Crystal & Symmetry & Functional & Result \\
\hline
tetragonal Mg-Ga-Sn compound Mg$_{3}$Ga$_{2}$Sn & P4/mmm & r²SCAN & unit cell volume 121.5 Å³; number of formula units Z 1 \\
laitakarite (Bi$_{4}$Se$_{3}$) & - & optB86b-vdW & cell volume V (hexagonal axes) 640.3 Å³; number of atoms in the cell 21 \\
HZO & P2/c & PBEsol & conventional cell volume (12 atoms) 168.7 Å³ \\
orthorhombic Ac3 N11 Si6 & Pmmn & r²SCAN & volume of the unit cell (Z = 4) 1049 Å³ \\
rhombohedral Ta-Co-Be compound Ta$_{6}$Co$_{6}$Be & R$\bar{3}$m & r²SCAN & cell volume (hexagonal axes) 516.4 Å³; number of formula units Z 3 \\
LaTlSSe & R3m & SevenNet-0 (machine-learned potential) & unit cell volume (hexagonal axes, Z = 3) 374.1 Å³; volume per atom 31.17 Å³ \\
tetragonal Cu-Ag compound Cu$_{3}$Ag & P4/nmm & r²SCAN & unit-cell volume (Z = 2) 103.5 Å³ \\
tetragonal Nb-V-Zn compound Nb$_{2}$VZn & P4/mmm & PET-OMat-S (machine-learned potential) & volume of the conventional unit cell 64.65 Å³; number of formula units Z 1; volume per atom 16.16 Å³ \\
tetragonal Pb1 Se1 Sn1 Te1 & P4/nmm & rev-vdW-DF2 & unit cell volume (Z = 2) 246.0 Å³ \\
rhombohedral Cd$_{6}$ZnTe$_{7}$ (cadmium zinc telluride) & R3m & r2SCAN+rVV10 & conventional cell volume (hexagonal axes) 1414 Å³; number of formula units Z 3; volume per atom 33.66 Å³ \\
orthorhombic RbOH·4H$_{2}$O & Imm2 & r2SCAN+rVV10 & cell volume 285.6 Å³; number of formula units Z 2 \\
Ca2Pt2Sn & C2/c & r²SCAN & cell volume (Z = 4) 451.8 Å³ \\
orthorhombic BaSr$_{3}$O$_{4}$ (barium strontium oxide) & Cmmm & TPSS & cell volume (16 atoms) 294.2 Å³; volume per atom 18.39 Å³ \\
monoclinic Na$_{3}$Mn$_{2}$O$_{5}$ (sodium manganese oxide) & C2/m & r2SCAN+U & volume of the unit cell 419.2 Å³; number of atoms in the cell 40 \\
tetragonal Ta-Ag-Ga compound TaAg$_{2}$Ga$_{3}$ & P4mm & r²SCAN & volume of the conventional unit cell 102.1 Å³; number of formula units Z 1 \\
monoclinic silicon diselenide & P2$_{1}$/c & r2SCAN+rVV10 & volume of the conventional unit cell (12 atoms) 319.0 Å³ \\